Calculated properties

* SnSe2 (Fd-3m): r2SCAN+rVV10 formation energy -0.44 eV/atom; vs experiment: SnSe2 (P-3m1): formation enthalpy -124.7 kJ/mol (298 K)
* TlRbS (C2/m, no. 12), (110) surface plane, t_film = 12.6 Å: PET-OMat-S+D3(BJ) (machine-learned potential) surface energy 0.27 J/m2
* C5H16N2O10Te2V2 (P-1): r2SCAN+U+rVV10 electrons per atom (filled shells, Te 5p) 1.8, band centre from the valence band top (filled shells, Te 5p) -4.23 eV
* AgPt9Ta2 (P4/mmm, no. 123): r2SCAN reflectance (450 nm) 62 %, reflectance (550 nm) 59 %, reflectance (633 nm) 60 %, reflectance (650 nm) 60 %
* Cu2La2O2TeSe (P4mm, no. 99), holes: r2SCAN + spin-orbit coupling highest power factor over relaxation time (300 K) 4.8 ×10¹⁰ W/(m K² s), highest power factor over relaxation time (600 K) 16 ×10¹⁰ W/(m K² s), highest power factor over relaxation time (900 K) 29 ×10¹⁰ W/(m K² s)
* LiHfRhPb (F-43m): optB88-vdW lowest optical phonon at the zone centre (negative if imaginary) 121.4 cm⁻¹
* CaMg2Rh (Cmcm): r2SCAN states at the Fermi level 0.42 per eV per atom
* Bi6TeO12 (R-3, no. 148): r2SCAN r2SCAN gap without the coupling 2.91 eV